| Formula | Symmetry | Theory | Result |
|---|---|---|---|
| anhydrite (calcium sulphate) | - | r²SCAN | unit cell volume (24 atoms) 304.3 Å³; volume per atom 12.68 Å³ |
| manganese hexafluorozirconate | P42/m | r²SCAN+U | unit cell volume (16 atoms) 189.1 Å³; volume per atom 11.82 Å³ |